| Crystal | Space group | Method | Remark | Result |
|---|---|---|---|---|
| pyrochlore Cd2O7Ru2 | - | r²SCAN | - | unit cell volume 1041 Å³; number of atoms in the cell 88 |
| Ag2CdGeS2SeTe | P1 | HSE | - | unit cell volume 208.7 Å³; number of formula units Z 1; volume per atom 26.09 Å³ |
| cesium tetrabromomercurate | P21/c | r2SCAN+rVV10 | - | unit cell volume (28 atoms) 1097 Å³; volume per atom 39.17 Å³ |
| Li2N3SiY | C2/m | r²SCAN | - | unit cell volume (28 atoms) 314.4 Å³ |
| HgPb6Se8Zn | P2/m | GFN1-xTB (tight binding) | - | unit cell volume 401.2 Å³; number of formula units Z 1; volume per atom 25.08 Å³ |
| alpha-cristobalite silica | P43212 | Vashishta (force field) | - | unit cell volume 162.6 Å³; number of atoms in the cell 12 |
| BiIn4Ni | P4/mmm | r²SCAN | - | unit cell volume (Z = 1) 152.1 Å³ |
| N3NbV | Cmcm | r²SCAN | - | unit cell volume (Z = 4) 189.0 Å³; volume per atom 9.450 Å³ |
| CNaOP | R3m | r²SCAN | doubtful | unit cell volume (hexagonal axes, Z = 3) 242.8 Å³; volume per atom 20.23 Å³ |
| InRuSc2 | P4/mmm | r²SCAN | - | unit cell volume 77.68 Å³; number of atoms in the cell 4; volume per atom 19.42 Å³ |
| half-Heusler LuNiSb | - | GGA-PBEsol | - | unit cell volume 236.5 Å³; number of formula units Z 4 |
| Ir3Sc2TiZr4 | P4/mbm | r²SCAN | - | unit cell volume 407.6 Å³; number of atoms in the cell 20 |
| AgHg2InS4 | Pmn21 | MACE-MPA-0+D3(BJ) (machine-learned potential) | - | unit cell volume (Z = 2) 404.8 Å³; volume per atom 25.30 Å³ |
| SnSb | P63/mmc | PET-OMAD-S (machine-learned potential) | - | unit cell volume (Z = 2) 113.9 Å³ |
| FNaO4PY | C2/m | r²SCAN | - | unit cell volume (Z = 4) 384.6 Å³ |
| LuO3Y | R-3c | GGA-PBE | - | unit cell volume (hexagonal axes) 428.7 Å³; number of formula units Z 6 |